First-principles data

With r²SCAN+rVV10, we obtain for trigonal P$_{2}$TeO$_{6}$F$_{2}$ [P$\bar{3}$, trigonal] a formation energy relative to the convex hull of 24 meV/atom, an energy of cohesion of 4.68 eV per atom, a ρ$_{calc}$ of 3.48 g cm⁻³ and a formation energy per atom including spin-orbit coupling of -2.089 eV per atom.
Calculations on trigonal Mg-Zn-Bi compound MgZn$_{2}$Bi$_{2}$ [P$\bar{3}$m1, trigonal] with PET-OMAD-S (machine-learned potential) yield a V/N of 24.9 Å³ per atom.
Calculations on tetragonal AgCuAl$_{2}$S$_{4}$ (silver copper aluminum sulfide) [I$\bar{4}$2m, tetragonal] (+1.5% biaxial strain in (001), no Poisson relaxation) with HSE yield a CBM effective mass of 0.24 m_0.
Calculations on Pd (001) in contact with YVO$_{4}$ (100) with r²SCAN+rVV10 (remark: this method failed a lab check: a work of adhesion's change between two substrates) yield a work of separation of 0.95 J/m2, a work of adhesion W$_{ad}$ (at most 2γ_metal) of 0.95 J/m2 and a contact angle θ of 123 degrees.